| crystal | space group | system | lab value | theory | result |
|---|---|---|---|---|---|
| MoTa7 | P2/m, No. 10 | Ti_Ta defect (site 2 of 4), 1 in 28 | - | PBEsol | density of states within about 0.4 eV of the Fermi level 1.224 states/eV per atom |
| IrMnCr2N | Pmm2, No. 25 | - | - | r2SCAN | sizes of spin moments (with spin-orbit coupling, Mn) 2.98 μB |
| Zn2Au3Cu | Cmmm, No. 65 | - | - | r2SCAN | states at the Fermi level 0.26 per eV per atom |
| Cr(110) in contact with LaScO3(001) (orthorhombic perovskite structure) | - | - | - | r2SCAN+rVV10 | spacing 1.47 Å |
| Pnma SrSnO3(001) on R-3 CaSnO3(10-14), fit 2 | - | - | - | r2SCAN+rVV10 with HSE06 band edges | valence offset (film less substrate) -0.0165 eV; conduction offset (film less substrate) -1.25 eV |
| FeCu2O4 | Imma, No. 74 | - | - | r2SCAN+U | net moment 0.00 μB/atom |
| Fe5Ir | Cmmm | at 5 GPa | - | PBEsol+DMFT | largest lasting moment of a d shell in the paramagnet 1.984 μB; largest instantaneous moment of a d shell 2.442 μB |
| chalcopyrite CdGeP2 | I-42d | - | - | r2SCAN | rms displacement along one axis (P, 0 K) 4.9 pm; rms displacement along one axis (P, 300 K) 9.0 pm; rms displacement along one axis (Ge, 0 K) 4.1 pm; rms displacement along one axis (Ge, 300 K) 8.5 pm; rms displacement along one axis (Cd, 0 K) 4.4 pm; rms displacement along one axis (Cd, 300 K) 11.1 pm |
| rhombohedral GaLaO3 | R-3c, No. 167 | at 3 GPa | GaLaO3 (orthorhombic perovskite, Pnma) at ambient pressure: band gap 4.4 eV | r2SCAN | theoretical band gap 4.56 eV |
| ZrRhIr | P63/mmc | - | - | r2SCAN | reflectance (450 nm) 57 %; reflectance (550 nm) 52 %; reflectance (633 nm) 52 %; reflectance (650 nm) 52 % |
| PbHgP14 | Pnma, No. 62 | C_P defect, site 4c at 0.09 0.25 0.39 | - | HSE06 | transition level above valence band (0/-1) 0.64 eV; transition level below conduction band (0/-1) 1.40 eV |
| RuCo3Sc2 | P6_3/mmc, No. 194 | - | - | r2SCAN | magnetisation 0.57 T; spin polarisation at Fermi level -50 % |